Computed values

According to r²SCAN, DyPdGe [Pmmn] has a Dy-5d N(EF) per eV per Dy atom of 0.36, a Pd-4d N(EF) per eV per Pd atom of 0.17, a Ge-4s N(EF) per eV per Ge atom of 0.014 and a Ge-4p N(EF) per eV per Ge atom of 0.31.

At the r²SCAN level, Zn3AsBr3 [Pm] shows a ρ_calc of 4.409 g/cc, a mean distance to the closest neighbouring atom of 2.434 Å, a lattice constant a of 6.700 Å, a lattice constant b of 4.102 Å, a length of lattice vector c of 7.001 Å and a cell angle beta (conventional cell) of 90.64 °.

According to r²SCAN+SOC, K substituting for Ba in BaMg2AuAg [I4mm] (1 in 5) has a N(E) within ~0.4 eV of EF of 0.475 states/eV per atom.

According to r²SCAN+rVV10, VNiSb [F-43m] (at 2.5 GPa) has a N(E) within ~0.2 eV of EF of 0.755 states/eV per atom, an average band velocity magnitude at EF of 1.284 10⁵ m/s, a spin polarization P close to the Fermi level of 99.18 % and a largest local spin magnetic moment μ_spin of 1.956 μ_B.